{"formula": "Na2PaS3", "sg": "C2/m, No. 12", "xc": "r2SCAN meta-GGA", "energy above the convex hull [meV atom⁻¹]": 0.0, "cohesive energy [eV/atom]": 4.66, "D_calc [g/cm3]": 4.36, "formation enthalpy with spin-orbit coupling [eV/atom]": -1.757}